Q: What does r2SCAN meta-GGA give for As4BaPd8 in I4/m?
A: The conventional cell volume (26 atoms) is 486.2 Å³.

Q: What does DFT (PBE) give for low-temperature Ir2LaSi2?
A: The cell volume (10 atoms) is 177.9 Å³ and the volume per atom is 17.79 Å³.

Q: What does mBEEF give for MgHfZrPd in P4mm?
A: The volume of the unit cell (Z = 1) is 78.27 Å³.

Task: estimate the r2SCAN+rVV10 result for SnI2 in P-3m1.
Answer: cell volume V (3 atoms) 121.9 Å³

Task: estimate the r2SCAN meta-GGA result for C12SbTa13 in R-3m.
Answer: cell volume (hexagonal axes, Z = 3) 922.0 Å³

Q: What does r2SCAN meta-GGA give for MoO5Sr2 in Pnma?
A: The volume of the unit cell (Z = 4) is 434.6 Å³.

Q: What does rSCAN give for Si3Y2 in Imm2?
A: The unit cell volume is 213.7 Å³ and the number of atoms in the cell is 10.

Q: What does r2SCAN meta-GGA give for NaIO4 in Pbcn?
A: The unit cell volume (24 atoms) is 305.8 Å³.

Q: What does HSE06 hybrid DFT give for AlInTaZr in P4mm?
A: The volume of the unit cell is 76.31 Å³, the number of atoms in the cell is 4 and the volume per atom is 19.08 Å³.

Q: What does HSE06 hybrid DFT give for AuSi4 in Ccce?
A: The volume of the unit cell (Z = 4) is 321.3 Å³ and the volume per atom is 16.07 Å³.

Task: estimate the r2SCAN meta-GGA result for HfO5Te in C2/c.
Answer: volume of the unit cell 349.4 Å³ and number of formula units Z 4

Task: estimate the optB88-vdW result for O4SiSn in I-4.
Answer: volume of the conventional unit cell (12 atoms) 207.1 Å³

Q: What does DFT (PBEsol) give for GaMn4Ti5 in P4/mmm?
A: The unit-cell volume (10 atoms) is 132.5 Å³.

Task: estimate the SevenNet-l3i5 (machine-learned potential) result for Co3Ir4PtSr8 in R3m.
Answer: conventional cell volume (hexagonal axes, 48 atoms) 1573 Å³

Task: estimate the MACE-MPA-0 (machine-learned potential) result for Al7Co2Cu4Ni2 in P3m1.
Answer: unit cell volume 211.6 Å³ and number of atoms in the cell 15

Task: estimate the HSE06+D3 result for Cl2F2La2Se in R-3m.
Answer: unit cell volume (hexagonal axes, 21 atoms) 480.4 Å³